DFT-PBEsol predicts that cubic Pt3AuAl8 (space group No. 221) has a volume of the unit cell (Z = 1) of 207.9 Å³ and a volume per atom of 17.32 Å³.

hybrid DFT (HSE06) predicts that tetragonal NiSi2 (space group No. 123) has a conventional cell volume (Z = 1) of 38.85 Å³.

DFT-PBE gives monoclinic LuVO4 (space group No. 4) a conventional cell volume of 140.0 Å³ and a number of formula units Z of 2.

DFT-PBE gives orthorhombic InAl2As3 (space group No. 36) a cell volume V of 607.5 Å³, a number of atoms in the cell of 24 and a volume per atom of 25.31 Å³.